Simulation summary

Formula, Symmetry, System, Functional, Remark, Result
cubic GaAs(111)B deposited on rhombohedral TlErS2(0001), -, -, r²SCAN+rVV10, -, work of separation 0.319 J/m²; shortest distance across 2.54 Å; interface dipole 2.08 eV
RuNO2F6, Cmmm, -, optPBE-vdW, -, formation energy -1.39 eV/atom
NiAlS2, I212121, -, r²SCAN, -, site moments (Ni) 0.91 μB
MnFeCo2Ir2Ga2, P-4m2, -, r²SCAN, -, log moment slope with log volume 0.57; hydrostatic bulk modulus 210 GPa
Gd(C2O4)Cl·3H2O, P21/c, -, r²SCAN+rVV10 shifted to the HSE06 gap, -, refractive index at long wavelengths 1.65; electronic permittivity 2.71; refractive index at 589 nm 1.67; birefringence at long wavelengths 0.050; birefringence at 589 nm 0.053; Abbe number 52
Ni2AuIn2, P3m1, "neutral Au vacancy (11-fold site), 30-atom simulation cell, with respect to the elemental phases", HSE, doubtful: it includes the strain energy of another functional's geometry, formation energy 1.74 eV
Sc3Zr2TiN6, C2/m, -, r²SCAN, -, mean Bader charge (Sc) 1.80 e; mean Bader charge (Zr) 2.13 e; mean Bader charge (Ti) 1.83 e; mean Bader charge (N) -1.91 e
MgRhIrSn, F-43m, -, r²SCAN, -, elastic constant (C11) 203 GPa; elastic constant (C12) 170 GPa; elastic constant (C44) 105 GPa
BaSrMnS3, Pnma, at 600 K, r²SCAN+rVV10, -, lattice thermal conductivity 1.3 W/(m K); isotopically pure lattice thermal conductivity 1.3 W/(m K); lattice thermal conductivity in 100 nm grains 1.1 W/(m K); lattice thermal diffusivity 0.81 mm²/s; isochoric heat capacity 1.61 MJ/(m³ K); heat capacity weighted anharmonic linewidth percent of frequency 3.9
Sr2Mn2CuAs2O2, I-4m2, -, r²SCAN, -, magnetic moment 0.01 μB/atom
Ba3Ru2O7, I4/mmm, -, r²SCAN, -, volume 14.4 Å³/atom
Na3Ac2USe6, C2/m, -, r²SCAN+rVV10, -, electron density of states mass 0.54 m_e; effective density of conduction states at 300 K 9.9e+18 per cm³; distance to the next conduction band of its spin 0.49 eV; distance to the conduction bottom of the other spin 0.21 eV; hole mass 1.0 m_e; hole density of states mass 2.7 m_e